compound; space group; theory; remark; result
InGeAsO6; P312; HSE06; -; calculated band gap 3.97 eV
Al2ScInN4; R-3m; PBEsol; without LO-TO splitting; highest zone-center phonon frequency 719 cm⁻¹
LuMn2Si2; I4/mmm; r2SCAN; -; net magnetic moment 0.00 μB per atom
SrMgAu; Pnma; r2SCAN; -; volume 26.3 Å³ per atom